| Compound | Symmetry | Method | Result |
|---|---|---|---|
| C8H10K2N2Zn | C2/c | hybrid DFT (HSE06) | theoretical least direct gap 6.09 eV; theoretical band gap with spin-orbit coupling 6.09 eV |
| Zn4MgBa5 | P4/mmm | DFT (r2SCAN) | colour CIELAB (L*) 81; colour CIELAB (a*) -6; colour CIELAB (b*) -2; colour CIELAB (C*) 6 |